At the r²SCAN+U level, monoclinic Cu1 H1 Li1 O5 S1 (P21/m) shows a hull distance of 9 meV atom⁻¹ and a D_calc of 3.05 g/cc. According to DFT (r2SCAN), SrAs2O6 (P63/mcm) has a hull distance of 0.0 meV atom⁻¹, an E_coh of 4.67 eV per atom and a D_calc of 4.94 g/cc. According to r²SCAN+rVV10, monoclinic Hg1 Te3 Zn2 (Cc) has a hull distance of 4 meV atom⁻¹, an E_coh of 2.34 eV per atom, a D_calc of 6.57 g/cc and a ΔHf (incl. SOC) of -0.405 eV per atom. According to r²SCAN+rVV10, TbInSnCl6 (P312) (remark: 4f levels left out) has a hull distance of 72 meV atom⁻¹, a D_calc of 3.51 g/cc and a ΔHf (incl. SOC) of -1.781 eV per atom. According to DFT (r2SCAN), cubic ordered Rb0.25Na0.75PaO3 (Im-3) has a hull distance of 15 meV atom⁻¹, an E_coh of 6.49 eV per atom, a D_calc of 6.99 g/cc and a ΔHf (incl. SOC) of -3.335 eV per atom. At the r²SCAN+U level, Li8Pb2Mn2O11 (P1) shows a hull distance of 88 meV atom⁻¹, a D_calc of 5.33 g/cc and a ΔHf (incl. SOC) of -1.861 eV per atom. At the r²SCAN+rVV10 level, triclinic Ag1 Cl4 Re1 (P-1) shows a hull distance of 38 meV atom⁻¹, an E_coh of 3.53 eV per atom, a D_calc of 5.12 g/cc and a ΔHf (incl. SOC) of -0.782 eV per atom. According to r²SCAN+rVV10, SmDyS2I2 (Pmm2) (remark: 4f levels left out) has a hull distance of 22 meV atom⁻¹, a D_calc of 5.02 g/cc and a ΔHf (incl. SOC) of -2.050 eV per atom. At the DFT (r2SCAN) level, orthorhombic O11 Zr6 (Pmm2) shows a hull distance of 82 meV atom⁻¹, an E_coh of 7.41 eV per atom and a D_calc of 5.95 g/cc. According to r²SCAN+U, monoclinic Cu1 Li1 Mn2 O6 (Cm) has a hull distance of 108 meV atom⁻¹ and a D_calc of 3.81 g/cc. According to DFT (r2SCAN), orthorhombic As2 Na2 Si1 (Ibam) has a hull distance of 0.0 meV atom⁻¹, an E_coh of 2.99 eV per atom and a D_calc of 3.11 g/cc. At the r²SCAN+rVV10 level, orthorhombic As4 Ca5 (Cmce) shows a hull distance of 0.0 meV atom⁻¹, an E_coh of 3.96 eV per atom and a D_calc of 3.69 g/cc. At the DFT (r2SCAN) level, triclinic Ir3 La5 Mg1 O16 (P-1) shows a hull distance of 0.0 meV atom⁻¹, an E_coh of 6.05 eV per atom, a D_calc of 8.05 g/cc and an atomization energy per atom with SOC of 5.94 eV per atom. At the DFT (r2SCAN) level, orthorhombic ordered Mg0.5Zn0.5S (Pmc21) shows a hull distance of 26 meV atom⁻¹, an E_coh of 3.58 eV per atom and a D_calc of 3.02 g/cc. At the DFT (r2SCAN) level, Sr3Ge2O7 (I4/mmm) shows a hull distance of 76 meV atom⁻¹, an E_coh of 5.33 eV per atom and a D_calc of 5.93 g/cc. At the DFT (r2SCAN) level, tetragonal O4 Po1 Pu1 (I41/amd) shows a hull distance of 44 meV atom⁻¹, an E_coh of 5.09 eV per atom, a D_calc of 10.76 g/cc and a ΔHf (incl. SOC) of -2.185 eV per atom. At the DFT (r2SCAN) level, trigonal C2 K2 Pt1 (P-3m1) shows a hull distance of 0.0 meV atom⁻¹, an E_coh of 4.70 eV per atom, a D_calc of 4.16 g/cc and a ΔHf (incl. SOC) of -0.158 eV per atom. According to r²SCAN+rVV10, rhombohedral Ca4 Mg1 Te5 (R-3m) has a hull distance of 18 meV atom⁻¹, an E_coh of 4.05 eV per atom, a D_calc of 4.44 g/cc and a ΔHf (incl. SOC) of -1.720 eV per atom. At the DFT (r2SCAN) level, tetragonal ordered Rb0.5K0.5AuF4 (I-4) shows a hull distance of 27 meV atom⁻¹, an E_coh of 3.22 eV per atom, a D_calc of 5.55 g/cc and a ΔHf (incl. SOC) of -1.952 eV per atom. At the r²SCAN+rVV10 level, orthorhombic Li1 Pu1 Rb1 S3 (Cmcm) shows a hull distance of 0.0 meV atom⁻¹, an E_coh of 4.29 eV per atom, a D_calc of 4.81 g/cc and a ΔHf (incl. SOC) of -1.733 eV per atom. At the r²SCAN+rVV10 level, rhombohedral La3 Rb4 Sc1 Se8 (R-3m) shows a hull distance of 26 meV atom⁻¹, an E_coh of 4.62 eV per atom and a D_calc of 4.64 g/cc. At the DFT (r2SCAN) level, tetragonal Na1 O4 Os1 Rb1 (I-4) shows a hull distance of 95 meV atom⁻¹, an E_coh of 4.50 eV per atom, a D_calc of 4.10 g/cc and a ΔHf (incl. SOC) of -1.457 eV per atom.